Calculated properties

At the r²SCAN level, a (01-12) slab of Li4TaNb3O12 (R3) (terminated by half a layer of O, with 2 Li, 2 O and 2 Nb beneath and, on the other side, terminated by half a layer of O, with 2 O and TaNb beneath) shows a surface energy averaged over both terminations of 1.48 J/m2 and a directionally averaged mean tensile surface stress f of -1.1 N/m.
According to r²SCAN, K2AuCuTe2 (C2/m) has an onset of the high-absorption region (α ≥ 10/μm) of 1.817 eV, a reflectivity at 589 nm of 26.68 %, a real refractive index (589 nm) of 2.620, an absorption index k at 589 nm of 1.090, a real refractive index (193 nm) of 1.233 and an absorption index k at 193 nm of 1.361.
At the r²SCAN+rVV10 with dielectric-dependent hybrid r²SCAN band edges level, I-42d ZnGeAs2(110) on Fd-3m Ge(110) (remark: not checked against measurements) shows a valence band offset E_v(ZnGeAs2) − E_v(Ge) of -0.46 eV and a conduction band offset E_c(ZnGeAs2) − E_c(Ge) of -0.10 eV.
At the r²SCAN shifted to the HSE06 gap level, Bi2InO4F (C2/m) shows a photon energy hν at the 1 per micron onset of direct absorption of 3.77 eV, a calculated absorption edge offset above E_g of 0.37 eV, a photon energy hν at the 10 per micron onset of direct absorption of 4.41 eV, a 589 nm absorption coefficient due to k-conserving transitions of 0.00 per μm and a photovoltaic efficiency limit of a 0.5 μm film from direct optical transitions of 0.8 %.
At the r²SCAN with HSE06 band edges level, Sc-site Zr in Sc2WO6 (P42/mnm) (in the growth that favours it most) (remark: further charges may be stable) shows a formation energy at the VBM for charge state +1 of -2.69 eV.
According to HSE06, SmSnF7 (P21/c) (remark: 4f levels left out) has a calculated minimum vertical gap between the valence and conduction bands of 7.66 eV, a calculated band-gap energy (incl. SOC) of 7.66 eV and a calculated direct band gap with SOC of 7.66 eV.
According to SG4, LaPd4Al3 (R-3m) has a softest optical mode frequency at q = 0 (negative if unstable) of 77.34 cm^-1.
According to r²SCAN with spin–orbit coupling, Ag2TeS3 (Cc) has a Seebeck coefficient S of the undoped material at 900 K of -426 μV K⁻¹.
At the r²SCAN level, RbK2CuF6 (P21/c) shows a rubidium 4p occupation number per atom of 6.0, a rubidium 4p band centre (filled states only, valence band top at zero) of -7.53 eV, a potassium 3p occupation number per atom of 6.0, a potassium 3p band centre (filled states only, valence band top at zero) of -10.14 eV, a copper 3d occupation number per atom of 8.7 and a copper 3d band centre (filled states only, valence band top at zero) of -2.95 eV.
At the LDA level, HfSnO4 (I-4m2) (remark: doubtful: it includes the strain energy of another functional's geometry) shows a heat of formation of -3.0 eV/atom.
At the HSE06 level, Pd2IrS2 (Ibam) shows a calculated E_gap of 0.0 eV.
At the r²SCAN level, K3La3ZrO8 (R-3m) shows a calculated minimum vertical gap between the valence and conduction bands of 4.05 eV.